Simulation summary

[HSE] Au1 B1 Cu1 Ga1 O4 in I-4: lowest optical phonon frequency at Γ (imaginary shown as negative) = -36.22 cm^-1
[GGA-PBEsol] Nb2InB2 in Cmmm: lowest optical phonon frequency at Γ (imaginary shown as negative) = 94.83 cm^-1, e-ph coupling constant = 0.765, 300 K electron mean free path = 3.467 nm
[optB88-vdW] Ge5Si2C in Cmm2: lowest optical phonon frequency at Γ (imaginary shown as negative) = 87.24 cm^-1
[r2SCAN+D3(BJ)] Ag1 Au1 Cl4 in C2/c, -2% (001) biaxial strain: lowest optical phonon frequency at Γ (imaginary shown as negative) = 27.22 cm^-1
[r²SCAN] Mo1 P1 in Pnma: lowest optical phonon frequency at Γ (imaginary shown as negative) = 164.1 cm^-1
[N12] Cd1 Hg6 Se5 Te2 in R3m: lowest optical phonon frequency at Γ (imaginary shown as negative) = 13.40 cm^-1
[GGA-PBEsol] C2 Se1 Sn1 Zr4 in P-6m2: lowest optical phonon frequency at Γ (imaginary shown as negative) = 75.93 cm^-1, ρ_ph(300 K) in the ab plane = 22.08 uOhm cm, e-ph coupling constant = 0.369, 300 K electron mean free path = 7.605 nm
[GGA-PBEsol] Cu1 Fe2 Pd4 Pt1 in Cmmm, under 4 GPa pressure: lowest optical phonon frequency at Γ (imaginary shown as negative) = 58.70 cm^-1
[SevenNet-l3i5 (machine-learned potential)] Ge1 Si1 Sn1 in P3m1, +2% (0001) biaxial strain: lowest optical phonon frequency at Γ (imaginary shown as negative) = 49.69 cm^-1
[rVV10] In2 Se2 Sn1 Te2 in R3m: lowest optical phonon frequency at Γ (imaginary shown as negative) = 28.21 cm^-1
[r²SCAN] V2Ga3 in C2/m: lowest optical phonon frequency at Γ (imaginary shown as negative) = 118.3 cm^-1
[CHGNet 0.3.0 (machine-learned potential)] Cu1 In1 S1 Se1 in I2_12_12_1, -2.25% [001] uniaxial strain, lateral dimensions fixed: lowest optical phonon frequency at Γ (imaginary shown as negative) = 30.80 cm^-1